DFT results

VAuGa (C2/m) / r²SCAN / average volume of vanadium atoms by Bader partitioning: 11.6 Å^3 / average volume of gold atoms by Bader partitioning: 21.3 Å^3 / average volume of gallium atoms by Bader partitioning: 14.2 Å^3
Li<sub>2</sub>CoGeS<sub>4</sub> (Pc) / r²SCAN / average volume of lithium atoms by Bader partitioning: 3.7 Å^3 / average volume of cobalt atoms by Bader partitioning: 13.1 Å^3 / average volume of germanium atoms by Bader partitioning: 13.0 Å^3 / average volume of sulfur atoms by Bader partitioning: 31.3 Å^3
ordered Y<sub>2</sub>CTe<sub>0.5</sub>S<sub>0.5</sub> (P-6m2) / r²SCAN / average volume of yttrium atoms by Bader partitioning: 14.8 Å^3 / average volume of carbon atoms by Bader partitioning: 21.8 Å^3 / average volume of tellurium atoms by Bader partitioning: 35.5 Å^3 / average volume of sulfur atoms by Bader partitioning: 27.9 Å^3
BiNF<sub>3</sub> (C2/c) / r²SCAN / average volume of bismuth atoms by Bader partitioning: 19.0 Å^3 / average volume of nitrogen atoms by Bader partitioning: 17.9 Å^3 / average volume of fluorine atoms by Bader partitioning: 15.3 Å^3
SrMg<sub>3</sub>TiN<sub>4</sub> (I4<sub>1</sub>/a) / r²SCAN / average volume of strontium atoms by Bader partitioning: 17.1 Å^3 / average volume of magnesium atoms by Bader partitioning: 5.3 Å^3 / average volume of titanium atoms by Bader partitioning: 8.6 Å^3 / average volume of nitrogen atoms by Bader partitioning: 19.7 Å^3
ScAu<sub>4</sub>In (Cmmm) / r²SCAN / average volume of scandium atoms by Bader partitioning: 10.4 Å^3 / average volume of gold atoms by Bader partitioning: 21.2 Å^3 / average volume of indium atoms by Bader partitioning: 15.6 Å^3
YPd4In2Ga (R-3m) / r²SCAN / average volume of yttrium atoms by Bader partitioning: 14.3 Å^3 / average volume of palladium atoms by Bader partitioning: 19.8 Å^3 / average volume of indium atoms by Bader partitioning: 17.8 Å^3 / average volume of gallium atoms by Bader partitioning: 13.4 Å^3
YScIrPd (F-43m) / r²SCAN / average volume of yttrium atoms by Bader partitioning: 13.7 Å^3 / average volume of scandium atoms by Bader partitioning: 10.9 Å^3 / average volume of iridium atoms by Bader partitioning: 28.2 Å^3 / average volume of palladium atoms by Bader partitioning: 22.7 Å^3
ytterbium oxybromide (P4/nmm) / r²SCAN+rVV10 / average volume of ytterbium atoms by Bader partitioning: 13.3 Å^3 / average volume of oxygen atoms by Bader partitioning: 11.6 Å^3 / average volume of bromine atoms by Bader partitioning: 33.5 Å^3
V<sub>2</sub>Se (C2/m) / r²SCAN / average volume of vanadium atoms by Bader partitioning: 12.6 Å^3 / average volume of selenium atoms by Bader partitioning: 22.6 Å^3
Ti<sub>2</sub>Co<sub>3</sub>Si (P6<sub>3</sub>/mmc) / r²SCAN / average volume of titanium atoms by Bader partitioning: 9.7 Å^3 / average volume of cobalt atoms by Bader partitioning: 13.3 Å^3 / average volume of silicon atoms by Bader partitioning: 12.9 Å^3
La<sub>3</sub>MnPt<sub>8</sub> (R3m) / r²SCAN / average volume of lanthanum atoms by Bader partitioning: 19.4 Å^3 / average volume of manganese atoms by Bader partitioning: 14.6 Å^3 / average volume of platinum atoms by Bader partitioning: 19.9 Å^3
Ba<sub>2</sub>AuAt (R-3m) / r²SCAN+rVV10 / average volume of barium atoms by Bader partitioning: 31.8 Å^3 / average volume of gold atoms by Bader partitioning: 46.4 Å^3 / average volume of astatine atoms by Bader partitioning: 58.3 Å^3
K<sub>2</sub>(N<sub>3</sub>)I (P4/mbm) / r²SCAN / average volume of potassium atoms by Bader partitioning: 21.5 Å^3 / average volume of nitrogen atoms by Bader partitioning: 15.1 Å^3 / average volume of iodine atoms by Bader partitioning: 54.0 Å^3
BaMg2 (Fd-3m) / r²SCAN / average volume of barium atoms by Bader partitioning: 34.1 Å^3 / average volume of magnesium atoms by Bader partitioning: 34.4 Å^3
Rb<sub>2</sub>Re<sub>3</sub>S<sub>6</sub> (C2/c) / r²SCAN / average volume of rubidium atoms by Bader partitioning: 26.3 Å^3 / average volume of rhenium atoms by Bader partitioning: 13.5 Å^3 / average volume of sulfur atoms by Bader partitioning: 26.7 Å^3